formula; space group; functional; result
barium hafnium titanium oxide (Ba3HfTi2O9); Pmm2, No. 25; DFT-r2SCAN; "volume of the unit cell 202.5 Å³; number of formula units Z 1"
Zr-Pd-Pt-Sn compound Zr2PdPtSn2; P-4m2, No. 115; DFT-r2SCAN; cell volume V (Z = 1) 129.2 Å³
CrHf2N2; I4/mmm; DFT-r2SCAN; "unit-cell volume 122.1 Å³; number of formula units Z 2; volume per atom 12.21 Å³"
lutetium telluride (Lu3Te4); C2/m, No. 12; r2SCAN+D4; "unit cell volume 429.1 Å³; number of atoms in the cell 14"
potassium copper bromide (K2CuBr); Cmcm, No. 63; DFT (LDA); "unit-cell volume 508.7 Å³; number of atoms in the cell 16"
potassium palladium bromide (K2PdBr4); P4/mmm, No. 123; PET-OMat-S (machine-learned potential); "cell volume 252.5 Å³; number of atoms in the cell 7; volume per atom 36.07 Å³"
Fe-Co-Pt compound FeCoPt2; F-43m, No. 216; EAM (force field); "unit cell volume 197.0 Å³; number of atoms in the cell 16"
RbNaPdC2; P3m1; PET-OMAD-S (machine-learned potential); unit cell volume (Z = 1) 114.0 Å³
cesium rubidium tin phosphide (Cs4RbSnP3); P21/c, No. 14; r2SCAN+rVV10; volume of the unit cell (Z = 4) 1309 Å³
ZnGa2SiAs4; I-42m, No. 121; DFT-HSE06; unit cell volume (Z = 2) 356.6 Å³
sodium bismuth titanium oxide (NaBiTi2O6); I4mm, No. 107; DFT-r2SCAN; conventional cell volume (20 atoms) 252.6 Å³
Ti-V-Ga compound TiV5Ga2; P-4m2, No. 115; DFT-r2SCAN; cell volume V (8 atoms) 115.4 Å³
MgHg4SeTe4; Imm2, No. 44; DFT-PBEsol; "volume of the conventional unit cell 656.8 Å³; number of formula units Z 2"
magnesium zinc lanthanum nitride (MgZnLa4N4); Cmmm, No. 65; DFT-PBEsol; conventional cell volume (20 atoms) 362.2 Å³
Ba2LaSbO6; R-3, No. 148; DFT-r2SCAN; unit cell volume (hexagonal axes, 30 atoms) 484.9 Å³
hafnium nitride (HfN); P63/mmc, No. 194; DFT-PBEsol; cell volume (Z = 2) 45.34 Å³
SrRu2B2; I4/mmm; DFT-r2SCAN; "unit cell volume 167.5 Å³; number of formula units Z 2"
Zr-Cu-Au-Al compound Zr3Cu2AuAl3; P-62m, No. 189; DFT (LDA); unit cell volume (9 atoms) 149.0 Å³
hafnium tantalum niobium boride (Hf2TaNbB8); Pmmm, No. 47; SevenNet-0 (machine-learned potential); "volume of the conventional unit cell 115.4 Å³; number of atoms in the cell 12; volume per atom 9.614 Å³"
Ne63F; Fm-3m, No. 225; rev-vdW-DF2; cell volume V (Z = 4) 5606 Å³
gold chromium oxide (Au2CrO2); P-3m1, No. 164; DFT-HSE06; volume of the unit cell (Z = 1) 65.55 Å³
indium cobalt fluoride (InCoF4); P-43m, No. 215; DFT-PBEsol; unit cell volume (6 atoms) 101.3 Å³
Ag8C31N24S; P1, No. 1; r2SCAN+D4; "unit cell volume 964.5 Å³; number of formula units Z 1"
aluminum tantalum oxide (AlTaO4); P-4m2, No. 115; DFT (LDA); "conventional cell volume 56.90 Å³; number of atoms in the cell 6"
WHfS4; Cmm2; r2SCAN+D3(BJ); "unit cell volume 240.0 Å³; number of formula units Z 2"
Nb-Ru-Ir compound Nb6RuIr; Pm-3, No. 200; PET-OMAD-S (machine-learned potential); "unit cell volume 133.6 Å³; number of formula units Z 1"
beryllium aluminum oxide (BeAl6O10); P21/c, No. 14; SCAN; "conventional cell volume 1170 Å³; number of atoms in the cell 136"
hcp Ru; P63/mmc, No. 194; GFN1-xTB (tight binding); cell volume (2 atoms) 28.12 Å³
WZ InP; -; revPBE; "cell volume 109.6 Å³; number of formula units Z 2"
gold cobalt sulfide (AuCoS2); R-3m, No. 166; DFT-PBEsol; "unit cell volume (hexagonal axes) 195.2 Å³; number of atoms in the cell 12; volume per atom 16.27 Å³"
tungsten nitride (WN); P63/mmc, No. 194; MACE-MPA-0 (machine-learned potential); unit cell volume (Z = 2) 39.77 Å³
hafnium titanium hydride (HfTiH2); Pm, No. 6; vdW-DF-cx; "unit-cell volume 132.9 Å³; number of formula units Z 3; volume per atom 11.07 Å³"